Calculated properties

DFT (r2SCAN) run on La2PdAu2 (C2/m) finished: distance to the convex hull = 0.0 meV atom⁻¹, cohesive energy = 4.66 eV/atom, density of states at the Fermi level = 0.56 per eV per atom, bare Sommerfeld coefficient = 6.55 mJ/(mol K²), density = 10.27 g/cm^3, formation energy per atom including spin-orbit coupling = -0.914 eV/atom
DFT (r2SCAN) run on tetragonal Fe3NiPd12 (P4/mmm, No. 123) finished: distance to the convex hull = 32 meV atom⁻¹, cohesive energy = 4.35 eV/atom, density of states at the Fermi level = 0.68 per eV per atom, bare Sommerfeld coefficient = 25.8 mJ/(mol K²), density = 10.89 g/cm^3
DFT (r2SCAN) run on Ta3FeB7 (Cmcm) finished: distance to the convex hull = 51 meV atom⁻¹, cohesive energy = 7.15 eV/atom, density of states at the Fermi level = 0.22 per eV per atom, bare Sommerfeld coefficient = 5.8 mJ/(mol K²), density = 11.4 g/cm^3, formation energy per atom including spin-orbit coupling = -0.607 eV/atom
DFT (r2SCAN) run on rhombohedral Ba2Zn15In2 (R-3m, No. 166) finished: distance to the convex hull = 116 meV atom⁻¹, cohesive energy = 1.79 eV/atom, density of states at the Fermi level = 0.20 per eV per atom, bare Sommerfeld coefficient = 8.7 mJ/(mol K²), density = 7.07 g/cm^3
r²SCAN+rVV10 run on triclinic BaAg2IrBr8 (P-1, No. 2) finished: distance to the convex hull = 49 meV atom⁻¹, cohesive energy = 3.21 eV/atom, density of states at the Fermi level = 0.56 per eV per atom, bare Sommerfeld coefficient = 15.7 mJ/(mol K²), density = 5.79 g/cm^3, formation energy per atom including spin-orbit coupling = -0.874 eV/atom
PBEsol+DMFT run on orthorhombic TaRhCoPt (Pmmm, No. 47), +1% uniaxial strain along [001], other dimensions held finished: electronic specific-heat coefficient γ = 13.288 mJ/(mol K²)
DFT (r2SCAN) run on orthorhombic V3AlB4 (Pmmm, No. 47) finished: distance to the convex hull = 53 meV atom⁻¹, cohesive energy = 6.01 eV/atom, density of states at the Fermi level = 0.45 per eV per atom, bare Sommerfeld coefficient = 8.48 mJ/(mol K²), density = 5.02 g/cm^3
PBEsol+DMFT run on tetragonal HfPd2In (P4/mmm, No. 123), -1.5% uniaxial strain along [100] finished: electronic specific-heat coefficient γ = 4.796 mJ/(mol K²)
DFT (r2SCAN) run on HoBi2O4I (P4/mmm) finished: CV,m at 50 K = 56.0 J/(mol K), CV,m at 100 K = 99.2 J/(mol K), CV,m at 200 K = 149.6 J/(mol K), CV,m at 298 K = 172.0 J/(mol K), CV,m at 600 K = 192.0 J/(mol K), CV,m at 1000 K = 196.8 J/(mol K)
r²SCAN+rVV10 run on rhombohedral IrSF (R3m, No. 160) finished: vibrational entropy S_vib at T = 50 K = 7.2 J/(mol K), vibrational entropy S_vib at T = 100 K = 21.6 J/(mol K), vibrational entropy S_vib at T = 200 K = 51.0 J/(mol K), vibrational entropy S_vib at T = 298 K = 75.0 J/(mol K), vibrational entropy S_vib at T = 600 K = 123.0 J/(mol K), vibrational entropy S_vib at T = 1000 K = 160.2 J/(mol K)
PBEsol+DMFT run on CrSi (P212121) finished: electronic specific-heat coefficient γ = 9.310 mJ/(mol K²)
DFT (r2SCAN) run on orthorhombic LiUTiSe4 (Imma, No. 74) finished: cohesive energy = 4.59 eV/atom, density of states at the Fermi level = 0.43 per eV per atom, bare Sommerfeld coefficient = 7.00 mJ/(mol K²), density = 5.73 g/cm^3, formation energy per atom including spin-orbit coupling = -1.470 eV/atom
DFT (PBEsol) run on cubic Nb3Pd (Pm-3n, No. 223) finished: directionally averaged linear coefficient of thermal expansion (CTE) at 300 K = 6.625 10⁻⁶/K, Grüneisen γ(300 K) = 1.670, CP(T = 300 K) = 99.28 J/(mol K), 298.15 K entropy = 142.20 J/(mol K)
PBEsol+DMFT run on orthorhombic Ti2TaGe6 (C222, No. 21) finished: electronic specific-heat coefficient γ = 7.398 mJ/(mol K²)
r²SCAN, quasi-harmonic to first order, at constant pressure, with the electrons' part, if any run on triclinic ordered HfGe0.125Si0.875 (P-1, No. 2) finished: r2SCAN isobaric heat capacity at 300 K = 45.4 J/(mol K)
DFT (r2SCAN) run on tetragonal Hf2TiGa2 (P4/mbm, No. 127) finished: distance to the convex hull = 32 meV atom⁻¹, cohesive energy = 5.15 eV/atom, density of states at the Fermi level = 0.58 per eV per atom, bare Sommerfeld coefficient = 6.80 mJ/(mol K²), density = 9.82 g/cm^3, formation energy per atom including spin-orbit coupling = -0.536 eV/atom
DFT (r2SCAN) run on trigonal TiNb3Ge2C2 (P3m1, No. 156) finished: distance to the convex hull = 25 meV atom⁻¹, cohesive energy = 6.53 eV/atom, density of states at the Fermi level = 0.51 per eV per atom, bare Sommerfeld coefficient = 9.60 mJ/(mol K²), density = 7.30 g/cm^3
DFT (r2SCAN) run on hexagonal RuBe2 (P63/mmc, No. 194) finished: CV,m at 50 K = 5.7 J/(mol K), CV,m at 100 K = 18.6 J/(mol K), CV,m at 200 K = 40.5 J/(mol K), CV,m at 298 K = 54.0 J/(mol K), CV,m at 600 K = 68.4 J/(mol K), CV,m at 1000 K = 72.3 J/(mol K)
PBEsol+DMFT run on tetragonal TiV3Co8 (P-4m2, No. 115), on the lattice of TiV3Cr8 finished: electronic specific-heat coefficient γ = 111.54 mJ/(mol K²)
PBEsol+DMFT run on monoclinic Ta2MoW2CrN6 (C2/m, No. 12) finished: electronic specific-heat coefficient γ = 14.04 mJ/(mol K²)
DFT (r2SCAN) run on tetragonal Cu5AlP (P4/mmm, No. 123) finished: distance to the convex hull = 94 meV atom⁻¹, cohesive energy = 3.90 eV/atom, density of states at the Fermi level = 0.28 per eV per atom, bare Sommerfeld coefficient = 4.69 mJ/(mol K²), density = 7.01 g/cm^3
DFT (r2SCAN) run on orthorhombic Y2TeO6 (P212121, No. 19) finished: vibrational entropy S_vib at T = 50 K = 9.0 J/(mol K), vibrational entropy S_vib at T = 100 K = 38.7 J/(mol K), vibrational entropy S_vib at T = 200 K = 107.1 J/(mol K), vibrational entropy S_vib at T = 298 K = 167.4 J/(mol K), vibrational entropy S_vib at T = 600 K = 300.6 J/(mol K), vibrational entropy S_vib at T = 1000 K = 409.5 J/(mol K)
r²SCAN+DMFT at 600 K with a fixed double counting run on BaCo2Ge2 (I4/mmm), double counting: fixed, bands: r2scan, kelvin: 600 finished: percentage of magnetic-ion-derived states at the poorer edge of the DMFT gap Eg, reported as 0 if Eg is zero or set by a wide band = 0.00 %, electronic heat capacity coefficient by DMFT = 4.5 mJ/(mol K²)
DFT (r2SCAN) run on tetragonal CuPS3 (P42/mnm, No. 136) finished: vibrational entropy S_vib at T = 50 K = 16.5 J/(mol K), vibrational entropy S_vib at T = 100 K = 46.0 J/(mol K), vibrational entropy S_vib at T = 200 K = 99.0 J/(mol K), vibrational entropy S_vib at T = 298 K = 139.0 J/(mol K), vibrational entropy S_vib at T = 600 K = 218.5 J/(mol K), vibrational entropy S_vib at T = 1000 K = 280.5 J/(mol K)
DFT (r2SCAN) run on monoclinic HfTi2Ni2Pd2As4 (Pm, No. 6) finished: distance to the convex hull = 13 meV atom⁻¹, cohesive energy = 4.84 eV/atom, density of states at the Fermi level = 0.14 per eV per atom, bare Sommerfeld coefficient = 3.7 mJ/(mol K²), density = 8.49 g/cm^3, formation energy per atom including spin-orbit coupling = -0.778 eV/atom
PBEsol+DMFT run on monoclinic Nb2WSi4Ge2 (C2, No. 5) finished: electronic specific-heat coefficient γ = 6.867 mJ/(mol K²)
DFT (r2SCAN) run on orthorhombic Sc2Cu5Al5 (Pmmm, No. 47) finished: distance to the convex hull = 24 meV atom⁻¹, cohesive energy = 4.19 eV/atom, density of states at the Fermi level = 0.31 per eV per atom, bare Sommerfeld coefficient = 8.8 mJ/(mol K²), density = 4.96 g/cm^3
PBEsol+DMFT run on rhombohedral TiVN2 (R-3m, No. 166), +1.2% uniaxial strain along [11-20] finished: electronic specific-heat coefficient γ = 8.872 mJ/(mol K²)
DFT (r2SCAN) run on monoclinic LiLa2TaO6 (P21/c, No. 14) finished: vibrational entropy S_vib at T = 50 K = 20 J/(mol K), vibrational entropy S_vib at T = 100 K = 64 J/(mol K), vibrational entropy S_vib at T = 200 K = 154 J/(mol K), vibrational entropy S_vib at T = 298 K = 227 J/(mol K), vibrational entropy S_vib at T = 600 K = 382 J/(mol K), vibrational entropy S_vib at T = 1000 K = 505 J/(mol K)
r²SCAN, quasi-harmonic to first order, at constant pressure, with the electrons' part, if any run on tetragonal TiIrSbO6 (P42nm, No. 102) finished: r2SCAN isobaric heat capacity at 300 K = 163.8 J/(mol K)
DFT (r2SCAN) run on tetragonal Ag4Au4Al (I4/mmm, No. 139) finished: distance to the convex hull = 37 meV atom⁻¹, cohesive energy = 3.31 eV/atom, density of states at the Fermi level = 0.27 per eV per atom, bare Sommerfeld coefficient = 5.67 mJ/(mol K²), density = 13.46 g/cm^3, formation energy per atom including spin-orbit coupling = -0.119 eV/atom
DFT (r2SCAN) run on tetragonal NiRhPt (I4mm, No. 107) finished: distance to the convex hull = 38 meV atom⁻¹, cohesive energy = 5.31 eV/atom, density of states at the Fermi level = 0.96 per eV per atom, bare Sommerfeld coefficient = 6.78 mJ/(mol K²), density = 14.7 g/cm^3, formation energy per atom including spin-orbit coupling = -0.045 eV/atom